First-principles data

| formula | symmetry | system | method | remark | result |
|---|---|---|---|---|---|
| ScMg3Ni4 | P4/mmm | - | r2SCAN | metallic, and in good metals electrons carry most of the heat | bulk/shear modulus ratio 2.14; longitudinal speed of sound 5.56 km s⁻¹; S-wave velocity VS 2.98 km s⁻¹; average sound velocity 3.33 km s⁻¹; Debye temperature (ΘD) 409 K; minimum lattice thermal conductivity κ_min 1.1 W/(m·K) |
| Cs2CoPd2S4 | Fmmm | - | r²SCAN+rVV10 | - | EFG Vzz (Cs) -5.75 ×10²¹ V/m²; electric field gradient asymmetry η at the cesium nucleus 0.14; abs(CQ) for Cs 0.477 MHz; maximum cesium nuclear quadrupole resonance (NQR) frequency 0.102 MHz; EFG Vzz (Co) 11.4 ×10²¹ V/m²; electric field gradient asymmetry η at the cobalt nucleus 0.83 |
| AuGeSi | Pmm2 | - | r2SCAN | - | real part ε1 of the complex permittivity for 633 nm light 5.5; imaginary relative permittivity (2nk) at 633 nm 11 |
| Ba5SrAu5(001) surface | C2/m | top layer half a plane of Ba, then BaAu | r2SCAN | - | electron work function 2.38 eV |
| TiF4 | Pnma | missing F atom (VF), Wyckoff position 4c at (0.3, 0.25, 0.42), growth conditions giving the defect its lowest formation energy | r²SCAN+rVV10 with HSE06 band edges | further charges may be stable | ΔHf (EF = E_VBM + Eg/2) -1.02 eV |
| Y4N3 | R-3m | - | phonons alone in r²SCAN, at 300 K | - | electron mean free path λ at 300 K (r2SCAN, with any SOC correction) 10.7 nm; ρph(300 K) 29.95 μΩ·cm |
| Mn2Am2O7 | Fd-3m | - | r²SCAN+U | - | avg. Bader vol. (Mn) 7.5 Å³; avg. Bader vol. (Am) 15.9 Å³; avg. Bader vol. (O) 11.9 Å³ |
| BaNd2MnS5 | I4/mcm | - | r2SCAN | - | bulk modulus 63 GPa |
| Gd5Y3O12 | I212121 | - | r2SCAN | - | one-dimensional r.m.s. amplitude of vibration of gadolinium atoms at 298 K 0.063 Å; one-dimensional r.m.s. amplitude of vibration of yttrium atoms at 298 K 0.065 Å; one-dimensional r.m.s. amplitude of vibration of oxygen atoms at 298 K 0.077 Å |
| ScVPd14 | P4/mmm | - | r2SCAN | - | μ_0M_s 0.061 T; electron spin polarisation at εF 23 % |
| Sc3Ag2In3 | P-62m | - | r2SCAN | - | real part ε1 of the complex permittivity for 633 nm light -3.8; imaginary relative permittivity (2nk) at 633 nm 18 |
| Li2LuYSe4 | P2/m | - | PET-MAD-S 1.6 (machine-learned potential) | - | lowest zone-center optical phonon frequency (negative if imaginary) 64.22 cm^-1 |
| titanium(0001) (P63/mmc) on top of 6H silicon carbide (10-10) | - | - | r²SCAN+rVV10 | - | shortest distance across the interface 2.24 Å |
| BaCaZnSe3 | Cmcm | - | r²SCAN+rVV10 shifted to the HSE06 gap | - | na(589 nm) 2.49; nb(589 nm) 2.47; refractive index nc at 589 nm 2.48 |
| AgAl2O3Br | Cm | - | HSE06 | - | heat of formation -2.09 eV/atom |
| K8O4Br | C2/m | - | r²SCAN+rVV10 | - | μ_0M_s 0.028 T; electron spin polarisation at εF -100 % |
| Cs2PtC2 | P-3m1 | C vacancy | r²SCAN with HSE06 band edges | - | transition level ε(2+/+) measured from the VBM 0.18 eV; transition level ε(2+/+) measured down from the CBM 1.75 eV; transition level ε(+/0) measured from the VBM 0.81 eV; transition level ε(+/0) measured down from the CBM 1.12 eV; transition level ε(0/−) measured from the VBM 1.85 eV; transition level ε(0/−) measured down from the CBM 0.08 eV |
| HfPd/a-ZrO2 | - | - | r2SCAN | a learned potential made the glass | work function of the separated electrode 3.69 eV; work per unit area to separate the interface without relaxation 3.54 J m⁻² |
| V3Mo2Ru | P4/mmm | - | r2SCAN | - | shear modulus 85.1 GPa; Young's modulus E 229 GPa; Poisson ratio 0.35; calculated density 8.82 g/cc; incompressibility K 250 GPa; AU 0.95 |
| SrSn3Ti4O12 | Amm2 | uniaxially strained by -0.5% along [010] | SG4 | doubtful | electron band mass 1.24 mₑ |
| CoNi3Be4 | Im-3m | - | r2SCAN | - | magnetic moment 0.00 μB/atom |
| molybdenum(110) on fluorite-type lead fluoride (111) | - | - | r²SCAN+rVV10 | this method failed a lab check: a work of adhesion's change between two substrates | W_sep 1.09 J m⁻²; adhesion work (no more than twice the surface energy of the metal) 1.09 J m⁻²; equilibrium contact angle 133 deg |
| Sr2Ga3Sn | Fmmm | - | r2SCAN | - | EFG Vzz (Sn) -7.78 ×10²¹ V/m²; electric field gradient asymmetry η at the tin nucleus 0.10 |
| MgSc2HfTe6 | Fdd2 | - | r²SCAN+rVV10 | - | Te vacancy formation energy E_vac at the surface 2.47 eV |
| SrAlRuO6 | P312 | - | r2SCAN | - | energy above hull (E_hull) 114 meV/atom; cohesive energy 5.22 eV/atom; calculated density 4.43 g/cc |
| zinc fluoride (100) (P42/mnm)/zirconium trisulfide (001) (P21/m) heterojunction | - | - | r²SCAN+rVV10 with HSE06 band edges | - | hole barrier from ZnF2 into ZrS3 -3.37 eV; electron barrier from ZrS3 into ZnF2 0.82 eV |
| Sb2(SO4)3 | P21/c | - | r2SCAN | - | stiffness coefficient c44 12.4 GPa; stiffness coefficient c55 28.0 GPa; stiffness coefficient c66 16.5 GPa; stiffness coefficient c15 -2.9 GPa; stiffness coefficient c25 -3.1 GPa; stiffness coefficient c35 3.9 GPa |
| Ca2ZnSiTe | P63/mmc | temperature: 300 | Boltzmann equation in r²SCAN | - | r2SCAN average phonon linewidth-to-frequency ratio at 300 K 1.1 %; off-diagonal fraction κOD/κL at 300 K (BTE, r2SCAN) 2.33 % |
| SrScAsH2 | Cmcm | - | r2SCAN | - | avg. Bader vol. (Sr) 18.6 Å³; avg. Bader vol. (Sc) 11.0 Å³; avg. Bader vol. (As) 33.7 Å³; avg. Bader vol. (H) 11.0 Å³ |
| HgCdGeSe4 | I-4 | - | r²SCAN+rVV10 | - | heat of formation -0.42 eV/atom |
| SnPtS2TeSe | C2/m | uniaxially strained by +2.4% along [010] | r²SCAN+D3(BJ) | - | longest S–X distance (X = first-shell neighbor) 2.642 Å; average lateral strain -1.123 % |
| MgCoNi14 | Amm2 | - | r2SCAN | - | magnetic moment 0.69 μB/atom |